According to EAM (force field), Ta (space group Im-3m) has a unit cell volume of 36.02 Å³ and a number of atoms in the cell of 2.

According to DFT-r2SCAN, MgIn2N2 (space group R-3m) has a unit cell volume (hexagonal axes) of 218.4 Å³, a number of formula units Z of 3 and a volume per atom of 14.56 Å³.

At the r2SCAN+rVV10 level, CsSmS₂ (space group R-3m, #166) shows a volume of the conventional unit cell (hexagonal axes, Z = 3) of 360.2 Å³ and a volume per atom of 30.02 Å³.

At the DFT-PBEsol level, Si2GeC (space group P-4m2) shows a unit cell volume (Z = 1) of 60.15 Å³ and a volume per atom of 15.04 Å³.

According to DFT-PBE, LiScS₂ (space group P3m1, #156) has a cell volume V (Z = 3) of 272.0 Å³.

According to DFT-r2SCAN, LaCS (space group C2/m, #12) has a unit cell volume (Z = 4) of 269.6 Å³ and a volume per atom of 22.47 Å³.

At the DFT-PBEsol level, rock-salt LiF shows a unit cell volume of 64.37 Å³ and a number of atoms in the cell of 8.

At the DFT-r2SCAN level, MgV₂Rh₄Pd₅ (space group P4/mmm, #123) shows a cell volume (12 atoms) of 169.8 Å³.

At the DFT-r2SCAN level, DyCu₄In (space group F-43m, #216) shows a unit-cell volume (Z = 4) of 370.9 Å³.

According to DFT-r2SCAN, CdTe (space group P4₂/mnm, #136) has a unit-cell volume (Z = 4) of 297.0 Å³.

At the rMS-RPBEl level, MnPt (space group P4/mmm, #123) shows a cell volume of 28.96 Å³ and a number of atoms in the cell of 2.

According to DFT-PBEsol, HfSnO₄ (space group P2₁/m, #11) has a volume of the conventional unit cell of 138.3 Å³ and a number of formula units Z of 2.

According to DFT-PBEsol, CsGdS₂ (space group P6₃/mmc, #194) has a conventional cell volume of 227.9 Å³, a number of formula units Z of 2 and a volume per atom of 28.49 Å³.

At the MS0 level, In₄GaN₄As (space group I-4m2, #119) shows a cell volume of 336.4 Å³, a number of formula units Z of 2 and a volume per atom of 16.82 Å³.

According to r2SCAN+D3(BJ), AgNCO (space group P2₁/m, #11) has a unit cell volume of 113.5 Å³ and a number of formula units Z of 2.

According to PET-OMAD-S (machine-learned potential), Sn₂Si₃ (space group Imm2, #44) has a unit cell volume of 505.6 Å³ and a number of formula units Z of 4.

According to DFT-r2SCAN, Mo₇Ru (space group Im-3m, #229) has a volume of the unit cell (16 atoms) of 247.4 Å³.

According to r2SCAN-L, LuZr₃In₂ (space group P-3m1, #164) has a cell volume of 139.7 Å³, a number of formula units Z of 1 and a volume per atom of 23.28 Å³.

According to DFT-r2SCAN, SrCaMgZn (space group F-43m, #216) has a unit cell volume (16 atoms) of 485.3 Å³.

According to DFT-r2SCAN, Sc₆P₃SeS₂ (space group C2/m, #12) has a cell volume (24 atoms) of 450.0 Å³ and a volume per atom of 18.75 Å³.

At the DFT-r2SCAN level, tetragonal AgO shows a conventional cell volume of 430.2 Å³ and a number of atoms in the cell of 32.

According to DFT-PBEsol, Cs2SnGeBr6 (space group P4/m) has a volume of the unit cell (10 atoms) of 355.6 Å³.

According to HSE03, Hf₃TiC₂Ge₂ (space group P3m1, #156) has a unit cell volume (8 atoms) of 121.7 Å³.

According to PET-OMat-S (machine-learned potential), Cr4Ir3Rh (space group I4/mmm) has a cell volume of 209.0 Å³ and a number of formula units Z of 2.